{"formula": "Ag5PS4Cl2", "sg": "Amm2", "xc": "r2SCAN", "minimum P–S interatomic distance [angstrom]": 2.07, "minimum Ag–S interatomic distance [angstrom]": 2.50, "minimum Ag–Cl interatomic distance [angstrom]": 2.61}
{"formula": "Ti₆Mn₅Ru", "sg": "Immm, orthorhombic", "xc": "r2SCAN", "minimum Ti–Mn interatomic distance [angstrom]": 2.59, "minimum Ti–Ru interatomic distance [angstrom]": 2.62}
{"formula": "Y₂Ir₃Ga₉", "sg": "Cmcm, orthorhombic", "xc": "r2SCAN", "minimum Ir–Ga interatomic distance [angstrom]": 2.56, "minimum Y–Ga interatomic distance [angstrom]": 2.99}
{"formula": "Y₃AlN₂", "sg": "P6₃/mmc, hexagonal", "xc": "r2SCAN", "minimum Y–N interatomic distance [angstrom]": 2.39, "minimum Y–Al interatomic distance [angstrom]": 3.22}
{"formula": "SrAg", "sg": "Cmcm, orthorhombic", "xc": "r2SCAN", "smallest silver–silver separation d_min [angstrom]": 2.89, "minimum Sr–Ag interatomic distance [angstrom]": 3.33}
{"formula": "Fe₄(PO₄)₃(OH)₃", "sg": "C2/c, monoclinic", "xc": "r²SCAN+U", "minimum H–O interatomic distance [angstrom]": 0.97, "minimum P–O interatomic distance [angstrom]": 1.52, "minimum Fe–O interatomic distance [angstrom]": 1.90}
{"formula": "Rb2PbHgF6", "sg": "Fm-3m", "xc": "r2SCAN", "minimum Hg–F interatomic distance [angstrom]": 2.28, "minimum Pb–F interatomic distance [angstrom]": 2.38, "minimum Rb–F interatomic distance [angstrom]": 3.30}
{"formula": "AgTeF₆", "sg": "Fm3̄m, cubic", "xc": "r2SCAN", "minimum Te–F interatomic distance [angstrom]": 1.99, "minimum Ag–F interatomic distance [angstrom]": 2.31}